Calculated properties

r2SCAN with HSE06 band edges predicts that a Ta$_{i}$ center in ScTaO$_4$ (space group Pnc2, #30) (optimal growth conditions for forming the defect) has a formation energy at the VBM for charge state +4 of -11.64 eV, a formation energy at the VBM for charge state +3 of -8.10 eV, a formation energy at the VBM for charge state +2 of -4.14 eV, a formation energy at the VBM for charge state +1 of 0.03 eV and a formation energy at the VBM for charge state 0 of 4.36 eV.
HISS predicts that potassium hexafluorobismuthate(V) (KBiF₆) (space group R3̄) (remark: without LO-TO splitting) has a highest optical phonon frequency at Γ of 609 1/cm.
PET-OMat-S (machine-learned potential) gives a neutral Te vacancy in Ga2Se2Te (space group Cc) (40-atom cell, from the pure elements) a ΔE$_f$ of 2.14 eV.
DFT-r2SCAN gives TiSiO$_4$ (space group F$\bar{4}$3m, #216) a volume per atom of 20.5 Å^3/atom.
DFT-r2SCAN predicts that PtZnIn4 (space group P4/mmm) (remark: metallic, and in good metals electrons carry most of the heat) has a Pugh ratio (K/G) of 2.40, a longitudinal elastic wave velocity (v$_l$) of 3.55 km/s, a transverse sound velocity of 1.84 km/s, an average elastic wave velocity v$_m$ of 2.06 km/s, a Debye temperature of 218 K and a minimum lattice thermal conductivity of 0.51 W/mK.
r2SCAN+rVV10 predicts that the (101) facet of CaZr$_4$Zn$_5$ (space group P4/mmm, #123) (9.9 Å thick film) has a work function Φ of 3.76 eV.
r2SCAN+rVV10 predicts that a-As$_5$S$_{45}$Te$_{50}$ (remark: a learned potential made the glass; this method failed its lab check; its conductivities tend to be low) has an AF thermal conductivity at 300 K of 0.138 W/mK and a thermal diffusivity at 300 K of 0.111 mm²/s.
DFT-r2SCAN predicts that Dion–Jacobson CsBa$_2$Ta$_3$O$_{10}$ has a volume per atom of 15.6 Å^3/atom.
r2SCAN+rVV10 gives C$_{14}$H$_8$Br$_2$S$_2$ (space group C2/c, #15) an average net Bader charge per C atom of -0.05 e, an average net Bader charge per H atom of 0.08 e, an average net Bader charge per S atom of 0.10 e and an average net Bader charge per Br atom of -0.08 e.
DFT-r2SCAN predicts that BiGaO$_3$ (space group Pmc2$_1$, #26) (at T = 300 K) has a lattice thermal conductivity κ$_L$ of 2.9 W/mK, an isotope-pure lattice thermal conductivity (LTC) of 2.9 W/mK, a phonon thermal conductivity for a grain size of 100 nm of 2.2 W/mK, a thermal diffusivity α (lattice only) of 1.1 mm²/s, a constant-volume heat capacity of 2.58 MJ/(m³ K) and a specific-heat-weighted anharmonic phonon linewidth in percent of frequency of 6.1.
DFT-r2SCAN predicts that Sr2NF (space group R-3m) (at 300 K) has a heat-carrier mean free path (median) of 5.8 nm, a median group velocity of heat-carrying phonons of 2.6 km/s and a median τ$_{ph}$ (heat carriers) of 2.3 ps.
DFT-r2SCAN gives largely disordered ScTa on top of a-Al$_2$O$_3$ (remark: a learned potential made the glass) a work function Φ of the detached electrode of 3.291 eV and an ideal work of separation with unrelaxed surfaces of 4.475 J m-2.